[DFT (r2SCAN)] Sc-Pd-Au compound ScPd2Au (P4/mmm, #123): first-neighbor distance r(Pd–Au) = 2.82 Å, first-neighbor distance r(Sc–Pd) = 2.82 Å